Crystal, Space group, Functional, Result
MnCr2O8, P-3, r2SCAN+U+rVV10, r.m.s. amplitude of thermal vibration of Mn along the c-axis at T = 298 K 0.095 Å; Mn RMS displacement ⊥ c at 298 K 0.069 Å; r.m.s. amplitude of thermal vibration of Cr along the c-axis at T = 298 K 0.088 Å; Cr RMS displacement ⊥ c at 298 K 0.076 Å; r.m.s. amplitude of thermal vibration of O along the c-axis at T = 298 K 0.118 Å; O RMS displacement ⊥ c at 298 K 0.105 Å
CaAl2O4, P21/m, DFT-r2SCAN, root mean square displacement (RMSD) of Ca along the crystallographic a axis at 298 K 0.075 Å; b-axis RMS displacement of Ca at 298 K 0.071 Å; r.m.s. amplitude of thermal vibration of Ca along the c-axis at T = 298 K 0.063 Å; root mean square displacement (RMSD) of Al along the crystallographic a axis at 298 K 0.053 Å; b-axis RMS displacement of Al at 298 K 0.058 Å; r.m.s. amplitude of thermal vibration of Al along the c-axis at T = 298 K 0.058 Å
CaCr2Se4, No. 10, DFT-r2SCAN, root mean square displacement (RMSD) of Se along the crystallographic a axis at 298 K 0.085 Å; b-axis RMS displacement of Se at 298 K 0.084 Å; r.m.s. amplitude of thermal vibration of Se along the c-axis at T = 298 K 0.091 Å
WSeS, No. 187, r2SCAN+rVV10, r.m.s. amplitude of thermal vibration of W along the c-axis at T = 298 K 0.074 Å; W RMS displacement ⊥ c at 298 K 0.058 Å; r.m.s. amplitude of thermal vibration of Se along the c-axis at T = 298 K 0.078 Å; Se RMS displacement ⊥ c at 298 K 0.068 Å; r.m.s. amplitude of thermal vibration of S along the c-axis at T = 298 K 0.078 Å; S RMS displacement ⊥ c at 298 K 0.072 Å
K3NaMo2O8, No. 15, DFT-r2SCAN, root mean square displacement (RMSD) of Mo along the crystallographic a axis at 298 K 0.119 Å; b-axis RMS displacement of Mo at 298 K 0.114 Å; r.m.s. amplitude of thermal vibration of Mo along the c-axis at T = 298 K 0.103 Å; root mean square displacement (RMSD) of O along the crystallographic a axis at 298 K 0.189 Å; b-axis RMS displacement of O at 298 K 0.169 Å; r.m.s. amplitude of thermal vibration of O along the c-axis at T = 298 K 0.159 Å
BaMg4Si3, No. 123, DFT-r2SCAN, r.m.s. amplitude of thermal vibration of Ba along the c-axis at T = 298 K 0.099 Å; Ba RMS displacement ⊥ c at 298 K 0.088 Å; r.m.s. amplitude of thermal vibration of Mg along the c-axis at T = 298 K 0.094 Å; Mg RMS displacement ⊥ c at 298 K 0.098 Å; r.m.s. amplitude of thermal vibration of Si along the c-axis at T = 298 K 0.082 Å; Si RMS displacement ⊥ c at 298 K 0.087 Å
Cs2P2Se6, Immm, r2SCAN+rVV10, root mean square displacement (RMSD) of Cs along the crystallographic a axis at 298 K 0.169 Å; b-axis RMS displacement of Cs at 298 K 0.169 Å; r.m.s. amplitude of thermal vibration of Cs along the c-axis at T = 298 K 0.173 Å; root mean square displacement (RMSD) of P along the crystallographic a axis at 298 K 0.146 Å; b-axis RMS displacement of P at 298 K 0.167 Å; r.m.s. amplitude of thermal vibration of P along the c-axis at T = 298 K 0.134 Å
TiSi2O6, No. 15, DFT-r2SCAN, root mean square displacement (RMSD) of Ti along the crystallographic a axis at 298 K 0.064 Å; b-axis RMS displacement of Ti at 298 K 0.062 Å; r.m.s. amplitude of thermal vibration of Ti along the c-axis at T = 298 K 0.067 Å; root mean square displacement (RMSD) of Si along the crystallographic a axis at 298 K 0.063 Å; b-axis RMS displacement of Si at 298 K 0.072 Å; r.m.s. amplitude of thermal vibration of Si along the c-axis at T = 298 K 0.061 Å
BaCaVO(PO4)2, No. 14, r2SCAN+U, root mean square displacement (RMSD) of O along the crystallographic a axis at 298 K 0.103 Å; b-axis RMS displacement of O at 298 K 0.098 Å; r.m.s. amplitude of thermal vibration of O along the c-axis at T = 298 K 0.103 Å
BaCu2GeS4, No. 152, DFT-r2SCAN, r.m.s. amplitude of thermal vibration of Ba along the c-axis at T = 298 K 0.093 Å; Ba RMS displacement ⊥ c at 298 K 0.100 Å; r.m.s. amplitude of thermal vibration of Cu along the c-axis at T = 298 K 0.131 Å; Cu RMS displacement ⊥ c at 298 K 0.120 Å; r.m.s. amplitude of thermal vibration of Ge along the c-axis at T = 298 K 0.083 Å; Ge RMS displacement ⊥ c at 298 K 0.084 Å
BaCu2F7, C2/c, DFT-r2SCAN, root mean square displacement (RMSD) of F along the crystallographic a axis at 298 K 0.107 Å; b-axis RMS displacement of F at 298 K 0.112 Å; r.m.s. amplitude of thermal vibration of F along the c-axis at T = 298 K 0.118 Å
SrAgF4, No. 12, DFT-r2SCAN, root mean square displacement (RMSD) of F along the crystallographic a axis at 298 K 0.126 Å; b-axis RMS displacement of F at 298 K 0.126 Å; r.m.s. amplitude of thermal vibration of F along the c-axis at T = 298 K 0.124 Å
InCrCl6, No. 5, r2SCAN+U+rVV10, root mean square displacement (RMSD) of In along the crystallographic a axis at 298 K 0.114 Å; b-axis RMS displacement of In at 298 K 0.111 Å; r.m.s. amplitude of thermal vibration of In along the c-axis at T = 298 K 0.143 Å; root mean square displacement (RMSD) of Cr along the crystallographic a axis at 298 K 0.110 Å; b-axis RMS displacement of Cr at 298 K 0.107 Å; r.m.s. amplitude of thermal vibration of Cr along the c-axis at T = 298 K 0.127 Å
CaSnS2F, No. 129, r2SCAN+rVV10, r.m.s. amplitude of thermal vibration of Ca along the c-axis at T = 298 K 0.105 Å; Ca RMS displacement ⊥ c at 298 K 0.085 Å; r.m.s. amplitude of thermal vibration of Sn along the c-axis at T = 298 K 0.104 Å; Sn RMS displacement ⊥ c at 298 K 0.088 Å; r.m.s. amplitude of thermal vibration of S along the c-axis at T = 298 K 0.108 Å; S RMS displacement ⊥ c at 298 K 0.100 Å
Ag4P2S7, No. 15, DFT-r2SCAN, root mean square displacement (RMSD) of Ag along the crystallographic a axis at 298 K 0.178 Å; b-axis RMS displacement of Ag at 298 K 0.190 Å; r.m.s. amplitude of thermal vibration of Ag along the c-axis at T = 298 K 0.183 Å; root mean square displacement (RMSD) of P along the crystallographic a axis at 298 K 0.106 Å; b-axis RMS displacement of P at 298 K 0.109 Å; r.m.s. amplitude of thermal vibration of P along the c-axis at T = 298 K 0.106 Å
BaSm2ZnO5, Pnma, DFT-r2SCAN, root mean square displacement (RMSD) of Zn along the crystallographic a axis at 298 K 0.079 Å; b-axis RMS displacement of Zn at 298 K 0.079 Å; r.m.s. amplitude of thermal vibration of Zn along the c-axis at T = 298 K 0.067 Å; root mean square displacement (RMSD) of O along the crystallographic a axis at 298 K 0.088 Å; b-axis RMS displacement of O at 298 K 0.094 Å; r.m.s. amplitude of thermal vibration of O along the c-axis at T = 298 K 0.092 Å